Computed values

| compound | symmetry | case | theory | frequency below which heat is carried in 100 nm grains (50%) [cm-1] | frequency below which heat is carried in 100 nm grains (90%) [cm-1] |
|---|---|---|---|---|---|
| AgAlSiSe4 | I-4 | at 600 K | r²SCAN+rVV10 | 35 | 120 |
| monoclinic Sr<sub>2</sub>B<sub>2</sub>O<sub>5</sub> | P2<sub>1</sub>/c | absolute temperature 300 K | r2SCAN | 54 | 136 |
| orthorhombic Ba<sub>4</sub>Hf<sub>3</sub>TiO<sub>12</sub> | Amm2 | absolute temperature 300 K | r2SCAN | 120 | 321 |
| BiNi2BP2O10 | P21/m | at 600 K | r²SCAN+U | 63 | 363 |
| monoclinic MnPtS<sub>4</sub> | C2/m | absolute temperature 600 K | r²SCAN+rVV10 | 87 | 155 |
| Gd3AuO6 | P-1 | at 600 K | r2SCAN | 66 | 306 |
| tetragonal Nb<sub>2</sub>Co<sub>2</sub>AlSb | I-42d | absolute temperature 600 K | r2SCAN | 99 | 190 |
| monoclinic MnB<sub>2</sub>O<sub>4</sub> | C2/c | absolute temperature 300 K | r²SCAN+U | 165 | 585 |
| Ca6MnN5 | P63/mcm | at 300 K | r2SCAN | 102 | 242 |
| triclinic CoCrF<sub>6</sub> | P-1 | absolute temperature 300 K | r²SCAN+U | 100 | 299 |
| MgZn3(CO3)4 | R-3 | at 300 K | r2SCAN | 94 | 249 |
| A7 P | - | absolute temperature 300 K | r²SCAN+rVV10 | 157 | 309 |
| triclinic NiV(BO<sub>3</sub>)<sub>2</sub> | P-1 | absolute temperature 300 K | r²SCAN+U | 143 | 302 |
| Cu2CdSiTe2Se2 | Fmm2 | at 600 K | r²SCAN+rVV10 | 33 | 81 |
| Li3MnO4 | Pmn21 | at 600 K | r²SCAN+U | 101 | 281 |
| rhombohedral GaRuF<sub>6</sub> | R-3 | absolute temperature 600 K | r2SCAN | 83 | 222 |